Calculated properties

We ran r2SCAN+rVV10 with HSE06 band edges on fluorine incorporated on the selenium sublattice (FSe) in orthorhombic MgCd$_2$Se$_2$S [Cmc2$_1$] (in the growth environment that most promotes this defect) (remark: further charges may be stable) and found that its formation energy at the VBM for charge state +1 is 0.17 eV and its formation energy at the VBM for charge state -1 is 4.07 eV.

When selenium incorporated on the arsenic sublattice (SeAs) in monoclinic BaAs$_2$ [Pc] (2a (0.72, 0.15, 0.25), allowed μ$_i$ giving the lowest defect ΔH$_f$) is calculated with r2SCAN+rVV10 with HSE06 band edges (remark: further charges may be stable), the formation energy at the VBM for charge state +1 is 1.39 eV.